DFT results

Fr$_{2}$NpBr$_{6}$ (space group No. 225); HSE06; computed band gap: 3.26 eV
MgHg3ZnTe5 (space group R3m), -2.4% uniaxial strain along [11-20]; r2SCAN; volume per atom: 33.5 A^3/atom
C$_{15}$H$_{23}$NO (space group No. 5); r²SCAN+rVV10 shifted to the HSE06 gap; index of refraction at 589 nm for light polarized 42° from the c-axis: 1.60; refractive index along the b axis at 589 nm: 1.67; index of refraction at 37° to the a-axis for a wavelength of 589 nm: 1.73
Li$_{3}$Fe$_{2}$O$_{6}$ (space group No. 12); HSE06; computed band gap: 0.69 eV
TaAl$_{4}$ (space group No. 87); r2SCAN; imaginary dielectric function ε$_{2}$ (interband only) at 3 eV: 21; imaginary dielectric function ε$_{2}$ (interband only) at 5 eV: 13
Hg2SeTe (space group Pmn21), on the lattice of Cd2SeTe; MN12-SX; computed band gap: 0.00 eV
β-strontium aluminate (space group No. 173), chlorine at the oxygen position, Wyckoff position 6c at (0.21, 0.42, 0.82), growth conditions giving the defect its lowest formation energy; r²SCAN with HSE06 band edges; formation energy at the VBM for charge state +1: -1.51 eV; formation energy at the VBM for charge state 0: 3.90 eV; formation energy at the VBM for charge state -1: 8.11 eV
PbHfO3/CaHf0.75Ti0.25O3 on NdScO3(001); a dielectric-dependent hybrid with spin–orbit coupling (remark: this method failed a lab check: barrier for electrons); conduction band offset (CaHf$_{0.75}$Ti$_{0.25}$O$_{3}$ relative to PbHfO$_{3}$): 0.897 eV
Bi2RuNiO6 (space group P4/mmm); PBEsol; net spin moment: 0.25 Bohr magnetons per atom
Ag$_{2}$CdSiSe$_{2}$S$_{2}$ (100) surface (space group No. 5), terminated by half a plane of Ag over Se, from the bulk band edges; r2SCAN; conduction band minimum below the vacuum level: 4.04 eV
CaMg$_{6}$Zr (space group No. 123); r2SCAN; elastic stiffness constant C$_{11}$: 83.2 GPa; elastic stiffness constant C$_{12}$: 2.9 GPa; elastic stiffness constant C$_{13}$: 34.6 GPa; elastic stiffness constant C$_{33}$: 62.4 GPa; elastic stiffness constant C$_{44}$: 42.8 GPa; elastic stiffness constant C$_{66}$: 10.6 GPa
Y4O4S3 (space group Amm2); HSE06 with spin-orbit coupling; computed band gap: 3.09 eV
CsCuAlF$_{6}$ (space group No. 74); r2SCAN; energy above the hull (EAH): 0.0 meV/atom; cohesive energy: 4.57 eV/atom; mass density: 4.35 g/cm3
ZrNbO4 (space group I41md); r2SCAN; average atomic basin volume of zirconium from Bader analysis: 10.3 Å3; average atomic basin volume of niobium from Bader analysis: 10.3 Å3; average atomic basin volume of oxygen from Bader analysis: 13.5 Å3
Mn$_{2}$RuAl$_{2}$Ge (103) surface (space group No. 123); r2SCAN; specific surface energy: 1.40 J m⁻²
ordered HgS$_{0.875}$Se$_{0.125}$ (space group No. 156); PBEsol; softest optical mode frequency at q = 0 (negative if unstable): 13.92 cm^-1; directionally averaged lattice thermal conductivity κ$_{L}$ at 300 K: 1.027 W/(m·K); κ$_{L}$ (⊥ c, 300 K): 0.958 W/(m·K); phonon thermal conductivity along the c-axis at 300 K: 1.167 W/(m·K); average lattice thermal conductivity of the isotopically pure crystal at 300 K: 1.030 W/(m·K)